When Au3Sc [I4/mmm, #139] is calculated with r2SCAN meta-GGA, the total magnetic moment per atom is 0.0 μ_B/atom.
When Ga2NiCa [Cmcm, #63] is calculated with r2SCAN meta-GGA, the total magnetic moment per atom is 0.0 μ_B/atom.
We ran DFT (PBEsol) on Tl2VI5Br [I4mm] and found that its total magnetic moment per atom is 0.1 μ_B/atom.
We ran r²SCAN+rVV10 on CuSiTe2 [C2/m, #12] and found that its total magnetic moment per atom is 0.0 μ_B/atom.